First-principles data

According to r2SCAN+rVV10, rubidium fluoride in R3m has a cell volume (hexagonal axes, 18 atoms) of 391.5 Å³. According to r2SCAN, BiRh6Mg5 in Cmmm has a conventional cell volume (24 atoms) of 367.7 Å³. At the r2SCAN+D4 level, Zr3ThS8 in P-3m1 shows a unit-cell volume (Z = 1) of 299.2 Å³ and a volume per atom of 24.93 Å³. At the HSE06 level, SnCuFe in Cmcm shows a conventional cell volume of 191.5 Å³ and a number of atoms in the cell of 12.